Computed values

At the rev-vdW-DF2 level, a two-dimensional (2D) nanosheet of Sc₂CF₂ (R3̄m) (1-layer) shows a cleavage energy Ecl of 0.2 J m-2. According to HSE06+D3, a two-dimensional (2D) nanosheet of In₆Ga₂TeSe₇ (Cm) (1-layer) has a cleavage energy Ecl of 0.2 J m-2. At the PET-OMAD-S+D3(BJ) (machine-learned potential) level, a two-dimensional (2D) nanosheet of Ta₂W₂O₁₁ (R3̄m) (1-layer) shows a cleavage energy Ecl of 0.6 J m-2. At the SevenNet-l3i5+D3(BJ) (machine-learned potential) level, a two-dimensional (2D) nanosheet of BaBi₂F₁₂ (P1̄) (2-layer-thick film) shows a cleavage energy Ecl of 0.1 J m-2. According to r2SCAN+D4, a two-dimensional (2D) nanosheet of SiTe (Cmc2₁) (3-layer-thick film) has a cleavage energy Ecl of 0.2 J m-2. At the rev-vdW-DF2 level, a sheet of γ-H4NBr (P4/nmm) (2 layers) shows a cleavage energy Ecl of 0.4 J m-2. According to rev-vdW-DF2, a two-dimensional (2D) nanosheet of CdCl₂ (R3̄m) (2-layer-thick film) has a cleavage energy Ecl of 0.2 J m-2. At the r2SCAN+rVV10 level, a sheet of Ge2Bi2Se5 (P-3m1) (2 layers) shows a cleavage energy Ecl of 0.3 J m-2. According to r2SCAN+D3(BJ), a two-dimensional (2D) nanosheet of AgSCO₃F₃ (R3̄) (1-layer) has a cleavage energy Ecl of 0.1 J m-2. According to MACE-MPA-0+D3(BJ) (machine-learned potential), a two-dimensional (2D) nanosheet of Li₂PtBr₆ (P3̄1m) (1-layer) has a cleavage energy Ecl of 0.2 J m-2. At the HSE06+D3 level, a sheet of ZrS2 (R-3m) (2 layers) shows a cleavage energy Ecl of 0.2 J m-2. At the PET-MAD-S 1.6+D3(BJ) (machine-learned potential) level, a sheet of HgPF6Br (P1) (1 layer) shows a cleavage energy Ecl of 0.4 J m-2. At the LDA level, a sheet of GeS (P3m1) (2 layers) shows a cleavage energy Ecl of 0.3 J m-2.